Simulation summary

formula & space group & case & theory & calculated band gap with spin-orbit coupling [eV] \\
\hline
Pd$_8$AgTe$_2$ & Cm & - & r2SCAN meta-GGA & 0.00 \\
ZrPt$_2$Ag & P4/mmm & - & r2SCAN meta-GGA & 0.00 \\
Ba5AgAu & P21/m & - & r2SCAN meta-GGA & 0.00 \\
Co$_3$RhSn$_3$Ge$_3$Te$_6$ & R$\bar{3}$ & temperature: 300, carriers: electrons, doping: 19 & r2SCAN's bands with HSE06's correction to the gap (with spin-orbit coupling) & 0.92 \\
TaPdAl & I4mm & - & r2SCAN meta-GGA & 0.00 \\
Sr$_2$CuPtO$_6$ & P2$_1$/c & - & r2SCAN+U & 0.00 \\
Mg2In6Bi & C2/m & - & r2SCAN meta-GGA & 0.00 \\
CdGe$_{0.625}$Si$_{0.375}$P$_2$ & I$\bar{4}$2d & random solid solution & HSE06 hybrid DFT & 2.02 \\
NbWSe$_5$ & P2$_1$/m & - & r2SCAN+rVV10 & 0.00 \\
LiPa$_5$Se$_8$ & I$\bar{4}$ & - & r2SCAN meta-GGA & 0.00 \\
V$_4$SiTe$_4$ & Pbam & - & r2SCAN+rVV10 & 0.00 \\
W$_3$Te$_4$ & R$\bar{3}$ & - & r2SCAN+rVV10 & 0.00 \\